{"compound": "Y₂Ni₄Ga₃Si", "space_group": "No. 115", "method": "r2SCAN", "calculated band gap [eV]": 0.00}
{"compound": "NaLiFeCl5", "space_group": "C2/c", "method": "HSE06", "sizes of the largest moments within atomic spheres (Fe) [μB]": 3.94, "sizes of the largest moments within atomic spheres (Cl) [μB]": 0.14}